Q: What does PET-OMat-S (machine-learned potential) give for hexagonal GeO₂?
A: The unit-cell volume is 129.5 Å³ and the number of atoms in the cell is 9.

Q: What does r2SCAN+rVV10 give for monoclinic YAlSe₃ (yttrium aluminum selenide) (Pm)?
A: The unit-cell volume is 277.4 Å³ and the number of formula units Z is 2.